Computed values

Formula, Space group, Functional, Result
TaMn2C2, "R-3m, No. 166", GGA-PBEsol, volume of the conventional unit cell (hexagonal axes) 154.9 Å³; number of atoms in the cell 15; volume per atom 10.33 Å³
AuBiNH, "R3m, No. 160", rev-vdW-DF2, "unit-cell volume (hexagonal axes, Z = 3) 191.7 Å³"
Ca6HfO8, Fm-3m, r²SCAN+rVV10, volume of the conventional unit cell 856.8 Å³; number of atoms in the cell 60
normal spinel magnesium aluminium oxide, -, rigid-ion Morse (force field), unit cell volume 525.9 Å³; number of formula units Z 8
GaAlInH9, "P3m1, No. 156", GGA-PBE, volume of the conventional unit cell 141.1 Å³; number of formula units Z 1; volume per atom 11.76 Å³
rock-salt germanium(II) selenide, "Fm-3m, No. 225", PBE+SOC, cell volume V (8 atoms) 181.8 Å³
V3NbC4, P4/mmm, MACE-MPA-0 (machine-learned potential), unit cell volume (Z = 1) 77.47 Å³
Cs3H2F, Fmmm, WC, volume of the conventional unit cell (24 atoms) 685.7 Å³
ScAlSeS2, "Cmc21, No. 36", HSE06 hybrid DFT, unit cell volume (Z = 4) 497.2 Å³
Ba2ZnBi2, "Cmc21, No. 36", r2SCAN meta-GGA, cell volume V 770.6 Å³; number of atoms in the cell 20
Heusler FeCo2Ge, Fm-3m, r2SCAN meta-GGA, unit cell volume (16 atoms) 185.5 Å³
BaAlGe, "P63/mmc, No. 194", rev-vdW-DF2, cell volume 167.6 Å³; number of formula units Z 2
Sc4SbTe3, "Fmmm, No. 69", GGA-PBEsol, volume of the conventional unit cell (32 atoms) 784.5 Å³
CaPt(CN)2, Imma, GGA-PBE, cell volume (24 atoms) 405.4 Å³; volume per atom 16.89 Å³
Ag4Al, "P213, No. 198", r2SCAN meta-GGA, volume of the unit cell 337.4 Å³; number of formula units Z 4
ZrTi3C4, Cmmm, LAK, volume of the conventional unit cell 178.3 Å³; number of formula units Z 2